DFT results

formula & symmetry & method & result \\
\hline
La1 Se1 Te1 Tl1 & P$\bar{6}$m2 & mBEEF & cell volume V (Z = 2) 286.3 Å³ \\
Cd2 Ir1 Sr2 & C2/m & HSE12s & unit cell volume (20 atoms) 581.8 Å³ \\
cubic perovskite LaScO3 & Pm-3m & DFT (PBEsol) & volume of the unit cell (Z = 1) 64.94 Å³; volume per atom 12.99 Å³ \\
RuSiO4 & Pmma & r2SCAN meta-GGA & volume of the unit cell (Z = 2) 136.0 Å³ \\